Calculated properties

Compound, Space group, Theory, Remark, Result
FeNi2Sb, "Fm-3m, cubic", DFT (r2SCAN), not the ground state, cell volume (16 atoms) 213.3 Å³
Co3NiIn12, "Amm2, orthorhombic", DFT (r2SCAN), -, cell volume (Z = 2) 661.0 Å³
Mg2ZnTe3, "Cc, monoclinic", r2SCAN+rVV10, -, cell volume (24 atoms) 758.6 Å³
TiW3, "Ama2, orthorhombic", EAM (force field), -, cell volume 273.3 Å³; number of formula units Z 4
monazite-type SrSeO4, -, HSE06+D3, -, cell volume (24 atoms) 341.3 Å³
δ-NbN, -, DFT-PBEsol, -, cell volume (8 atoms) 83.86 Å³
PbHg3SSe3, "P3m1, trigonal", PET-MAD-S 1.6+D3(BJ) (machine-learned potential), -, cell volume 244.2 Å³; number of atoms in the cell 8
Hf2Zr2O, P4/mmm, DFT-PBEsol, -, cell volume 89.70 Å³; number of formula units Z 1; volume per atom 17.94 Å³
BaFeF4, Cmc21, r2SCAN+U, -, cell volume (Z = 4) 366.0 Å³
paratellurite (TeO2), -, TM, -, cell volume (12 atoms) 172.1 Å³
Zr3RhAl3Sn2, "P-62m, hexagonal", DFT (LDA), -, cell volume (9 atoms) 168.3 Å³
CaZnSn, C2/m, DFT-PBEsol, -, cell volume 278.6 Å³; number of formula units Z 4
ilmenite-type MgGeO3, -, rigid-ion Morse (force field), -, "cell volume (hexagonal axes, Z = 6) 297.7 Å³"
Cs3RbTl2Cl10, Pmm2, PET-MAD-S 1.6 (machine-learned potential), -, cell volume (16 atoms) 574.9 Å³
Mg4IrPtAl2, P-6m2, DFT-PBEsol, -, cell volume 139.8 Å³; number of atoms in the cell 8
calcite LuBO3, R-3c, DFT-PBEsol, -, cell volume (hexagonal axes) 337.2 Å³; number of atoms in the cell 30
NaRh2P2, "I4/mmm, tetragonal", DFT (r2SCAN), -, cell volume (10 atoms) 177.1 Å³; volume per atom 17.71 Å³
Mg3CuO4, "R-3m, rhombohedral", MACE-MPA-0 (machine-learned potential), -, "cell volume (hexagonal axes, 48 atoms) 466.5 Å³; volume per atom 9.720 Å³"
Ta2Co2GaAs, "I-42d, tetragonal", DFT (r2SCAN), -, cell volume (24 atoms) 363.6 Å³
ordered Zr0.25Hf0.75O2, "Cmmm, orthorhombic", MACE-MPA-0 (machine-learned potential), -, cell volume 309.3 Å³; number of atoms in the cell 24
pyrite-type NiSe2, Pa-3, AM05, -, cell volume (Z = 4) 197.3 Å³
PoO2, "Fm-3m, cubic", hybrid DFT (HSE06), -, cell volume (12 atoms) 159.6 Å³
W2VSi2Ge, Cmmm, DFT-PBEsol, -, cell volume (12 atoms) 169.6 Å³; volume per atom 14.14 Å³
tetragonal AgTaO3, -, DFT (r2SCAN), -, cell volume (Z = 2) 121.5 Å³; volume per atom 12.15 Å³
Ga2NP, P3m1, DFT-PBE, -, cell volume (8 atoms) 128.8 Å³; volume per atom 16.09 Å³
Ti2Co2Sn, "Cmmm, orthorhombic", DFT (r2SCAN), -, cell volume 154.9 Å³; number of formula units Z 2
thortveitite-type In2Si2O7, -, vdW-DF-cx, -, cell volume 269.2 Å³; number of atoms in the cell 22; volume per atom 12.24 Å³
Y2ScAg3, "P4/mmm, tetragonal", hybrid DFT (HSE06), -, cell volume (Z = 1) 137.3 Å³
CsLiHgSe2, "I-4m2, tetragonal", DFT (r2SCAN), -, cell volume (Z = 2) 288.7 Å³
Na2Se, P63/mmc, DFT-PBE, -, cell volume 141.9 Å³; number of formula units Z 2
Y3NiIn3Ga2, "P-62m, hexagonal", DFT (r2SCAN), -, cell volume (9 atoms) 193.6 Å³
Ru3RhAl4, "Im-3m, cubic", DFT (r2SCAN), -, cell volume (Z = 2) 212.3 Å³; volume per atom 13.27 Å³